According to r2SCAN meta-GGA, SrTiO3 (P21/m) has a vibrational entropy at 50 K of 8.0 J/(mol K), a vibrational entropy at 100 K of 29.0 J/(mol K), a vibrational entropy at 200 K of 71.0 J/(mol K), a vibrational entropy at 298 K of 106.0 J/(mol K), a vibrational entropy at 600 K of 181.0 J/(mol K) and a vibrational entropy at 1000 K of 242.0 J/(mol K). Experiment gives SrTiO3 (Pm-3m) a standard entropy of 26 cal/(mol K) (298 K).
At the r2SCAN meta-GGA level, Rb₂Cd(CO₃)₂ (R3̄m) shows a vibrational entropy at 50 K of 34 J/(mol K), a vibrational entropy at 100 K of 98 J/(mol K), a vibrational entropy at 200 K of 197 J/(mol K), a vibrational entropy at 298 K of 268 J/(mol K), a vibrational entropy at 600 K of 417 J/(mol K) and a vibrational entropy at 1000 K of 543 J/(mol K).
According to r2SCAN+rVV10, ZnInAlTe₂Se₂ (P1) has a vibrational entropy at 50 K of 43.4 J/(mol K), a vibrational entropy at 100 K of 108.5 J/(mol K), a vibrational entropy at 200 K of 205.1 J/(mol K), a vibrational entropy at 298 K of 268.8 J/(mol K), a vibrational entropy at 600 K of 387.1 J/(mol K) and a vibrational entropy at 1000 K of 476.0 J/(mol K).
According to r2SCAN+rVV10, Cs₂Au₂SnS₄ (cesium gold tin sulfide) (Fddd) has a vibrational entropy at 50 K of 87.3 J/(mol K), a vibrational entropy at 100 K of 178.2 J/(mol K), a vibrational entropy at 200 K of 299.7 J/(mol K), a vibrational entropy at 298 K of 381.6 J/(mol K), a vibrational entropy at 600 K of 532.8 J/(mol K) and a vibrational entropy at 1000 K of 646.2 J/(mol K).
According to r2SCAN meta-GGA, ScGeTaO₆ (P4₂nm) has a vibrational entropy at 50 K of 7.2 J/(mol K), a vibrational entropy at 100 K of 30.6 J/(mol K), a vibrational entropy at 200 K of 91.8 J/(mol K), a vibrational entropy at 298 K of 150.3 J/(mol K), a vibrational entropy at 600 K of 281.7 J/(mol K) and a vibrational entropy at 1000 K of 389.7 J/(mol K).
According to r2SCAN meta-GGA, Sr2(CN2)F2 (P-3m1) has a vibrational entropy at 50 K of 12.6 J/(mol K), a vibrational entropy at 100 K of 46.2 J/(mol K), a vibrational entropy at 200 K of 114.8 J/(mol K), a vibrational entropy at 298 K of 166.6 J/(mol K), a vibrational entropy at 600 K of 270.2 J/(mol K) and a vibrational entropy at 1000 K of 352.8 J/(mol K).
At the r2SCAN meta-GGA level, Nb₄Co₅Bi₅ intermetallic (I4̄) shows a vibrational entropy at 50 K of 46 J/(mol K), a vibrational entropy at 100 K of 153 J/(mol K), a vibrational entropy at 200 K of 335 J/(mol K), a vibrational entropy at 298 K of 462 J/(mol K), a vibrational entropy at 600 K of 697 J/(mol K) and a vibrational entropy at 1000 K of 874 J/(mol K).
At the r2SCAN meta-GGA level, TaBO₄ (I4₁/amd) shows a vibrational entropy at 50 K of 1.8 J/(mol K), a vibrational entropy at 100 K of 12.0 J/(mol K), a vibrational entropy at 200 K of 40.2 J/(mol K), a vibrational entropy at 298 K of 70.2 J/(mol K), a vibrational entropy at 600 K of 147.0 J/(mol K) and a vibrational entropy at 1000 K of 216.0 J/(mol K).
At the r2SCAN meta-GGA level, Hf2S (P63/mmc) shows a vibrational entropy at 50 K of 9.3 J/(mol K), a vibrational entropy at 100 K of 32.4 J/(mol K), a vibrational entropy at 200 K of 71.1 J/(mol K), a vibrational entropy at 298 K of 97.8 J/(mol K), a vibrational entropy at 600 K of 147.9 J/(mol K) and a vibrational entropy at 1000 K of 185.7 J/(mol K).
At the r2SCAN meta-GGA level, Ag2InGaS4 (I-4) shows a vibrational entropy at 50 K of 54.4 J/(mol K), a vibrational entropy at 100 K of 119.2 J/(mol K), a vibrational entropy at 200 K of 219.2 J/(mol K), a vibrational entropy at 298 K of 289.6 J/(mol K), a vibrational entropy at 600 K of 422.4 J/(mol K) and a vibrational entropy at 1000 K of 523.2 J/(mol K).
According to r2SCAN+U, Sr₃MgCoO₆ (strontium magnesium cobalt oxide) (C2/c) has a vibrational entropy at 50 K of 11 J/(mol K), a vibrational entropy at 100 K of 51 J/(mol K), a vibrational entropy at 200 K of 144 J/(mol K), a vibrational entropy at 298 K of 226 J/(mol K), a vibrational entropy at 600 K of 396 J/(mol K) and a vibrational entropy at 1000 K of 531 J/(mol K).
According to r2SCAN+U, BaMn₂V₂O₈ (barium manganese vanadium oxide) (I4₁/acd) has a vibrational entropy at 50 K of 21 J/(mol K), a vibrational entropy at 100 K of 75 J/(mol K), a vibrational entropy at 200 K of 187 J/(mol K), a vibrational entropy at 298 K of 278 J/(mol K), a vibrational entropy at 600 K of 471 J/(mol K) and a vibrational entropy at 1000 K of 628 J/(mol K).